Simulation summary

SevenNet-0 (machine-learned potential) predicts that InNbO4 (indium niobate) (P2/c) has a cell volume (Z = 2) of 151.6 Å³.
DFT (r2SCAN) predicts that Fe5Co4Pd (P4/mmm) has a cell volume of 119.4 Å³ and a number of formula units Z of 1.
DFT (r2SCAN) gives In3Al2As2Bi3 (Imm2) a cell volume (Z = 2) of 635.2 Å³ and a volume per atom of 31.76 Å³.
SevenNet-l3i5 (machine-learned potential) gives Li2BiSbO6 (R3) a cell volume V (hexagonal axes) of 373.1 Å³ and a number of formula units Z of 3.
DFT (r2SCAN) predicts that K3Ca2Mo2O8(AsO4) (C2/c) has a unit cell volume (Z = 4) of 1338 Å³ and a volume per atom of 16.73 Å³.
PET-OMAD-S (machine-learned potential) gives Y2SSeH2 (P-3m1) a unit cell volume (Z = 1) of 92.05 Å³.
DFT-PBEsol gives Tl4Au5Te4 (C2/m) a cell volume of 731.4 Å³ and a number of formula units Z of 2.
r2SCAN+rVV10 predicts that Mg2MnC2 (P-3m1) has a cell volume V (Z = 1) of 62.60 Å³.
r2SCAN+rVV10 gives Y6Al3O (Cmc21) a volume of the conventional unit cell of 1015 Å³, a number of atoms in the cell of 40 and a volume per atom of 25.37 Å³.
r2SCAN+rVV10 gives Ta4Nb4Ru (I4/mmm) a cell volume of 310.1 Å³ and a number of atoms in the cell of 18.
DFT (r2SCAN) gives HfZr2Ag (P4/mmm) a unit cell volume (4 atoms) of 85.60 Å³ and a volume per atom of 21.40 Å³.
DFT (r2SCAN) predicts that K3AlS3 (C2/m) has a conventional cell volume of 798.3 Å³, a number of atoms in the cell of 28 and a volume per atom of 28.51 Å³.